When MoSTe [P63mc] is calculated with HSE06+D3, the total magnetic moment per formula unit is 0.00 μB.

When Fe2RhSn [F-43m] is calculated with DFT (r2SCAN), the total magnetic moment per formula unit is 5.67 μB.

When B6Co21Hf2 [Fm-3m] is calculated with DFT (r2SCAN), the total magnetic moment per formula unit is 27.54 μB.

When LaNi3 [R-3m] is calculated with DFT (PBE), the total magnetic moment per formula unit is 0.00 μB.

When Mo7W5 [P2/m] is calculated with DFT (r2SCAN), the total magnetic moment per formula unit is 0.00 μB.

We ran HSEsol on BaAg16In16Se16S15 [P2] and found that its total magnetic moment per formula unit is 0.00 μB.

We ran DFT (r2SCAN) on BaCrS3 [P63/mmc] and found that its total magnetic moment per formula unit is 0.00 μB.

When Hg2S3O10 [P2/c] is calculated with DFT (r2SCAN), the total magnetic moment per formula unit is 0.00 μB.

When Ni2P2V [R-3m] is calculated with DFT (r2SCAN), the total magnetic moment per formula unit is 1.40 μB.

We ran r2SCAN+U on MgMn3O4 [Pm-3m] and found that its total magnetic moment per formula unit is 0.00 μB.

We ran r2SCAN+rVV10 on KNa5Bi2 [R3m] and found that its total magnetic moment per formula unit is 0.00 μB.

When Mn3O4Sr [Cmmm] is calculated with DFT (PBEsol) (remark: another spin order may be lower), the total magnetic moment per formula unit is 10.17 μB.

We ran DFT (PBEsol) on NiPd [P-3m1] (remark: another spin order may be lower) and found that its total magnetic moment per formula unit is 0.99 μB.

When AgAlCo2 [P3m1] is calculated with DFT (PBEsol) (remark: another spin order may be lower), the total magnetic moment per formula unit is 3.13 μB.

When NaCl-type zirconium monosulfide is calculated with r2SCAN+rVV10, the total magnetic moment per formula unit is 0.00 μB.

When TiSiO4 (titanium orthosilicate) [F-43m] is calculated with hybrid DFT (HSE06), the total magnetic moment per formula unit is 0.00 μB.

When CdClO15Rb4V5 [P4] is calculated with DFT (r2SCAN), the total magnetic moment per formula unit is 0.00 μB.

When Li4NiOsO6 [C2] is calculated with r2SCAN+U, the total magnetic moment per formula unit is 0.00 μB.

We ran PW91 on Ba2ZrMoO6 [Fm-3m] (remark: another spin order may be lower) and found that its total magnetic moment per formula unit is 0.78 μB.

We ran DFT (r2SCAN) on AlSiTc [P4/nmm] and found that its total magnetic moment per formula unit is 0.00 μB.

We ran r2SCAN+rVV10 on TlBr [Cmcm] and found that its total magnetic moment per formula unit is 0.00 μB.

When CdIn4Li4S6Se4Zn [P21/m] is calculated with r2SCAN+rVV10, the total magnetic moment per formula unit is 0.00 μB.

When AgFeInPd [F-43m] is calculated with DFT (r2SCAN) (remark: another spin order may be lower), the total magnetic moment per formula unit is 3.39 μB.

When Ho2O6TiZn [P21/c] is calculated with DFT (r2SCAN) (remark: 4f moments left out), the total magnetic moment per formula unit is 0.00 μB.

When AlFO4S [Pnma] is calculated with hybrid DFT (HSE06), the total magnetic moment per formula unit is 0.00 μB.

When Cs2SbICl5 [Cmmm] is calculated with HSEsol, the total magnetic moment per formula unit is 0.00 μB.

When AuCaSb [P63/mmc] is calculated with DFT (r2SCAN), the total magnetic moment per formula unit is 0.00 μB.

We ran r2SCAN+rVV10 on CoAgAs [Pnma] and found that its total magnetic moment per formula unit is 0.00 μB.

We ran r2SCAN+rVV10 on F7PtSn [C2/c] and found that its total magnetic moment per formula unit is 0.00 μB.

We ran DFT (r2SCAN) on Co2Ga3Mn [P4/mmm] and found that its total magnetic moment per formula unit is 0.00 μB.

We ran DFT (r2SCAN) on GeN4Sr4 [P21/c] and found that its total magnetic moment per formula unit is 0.00 μB.

When CuAuI4 [P2/c] is calculated with hybrid DFT (HSE06), the total magnetic moment per formula unit is 0.00 μB.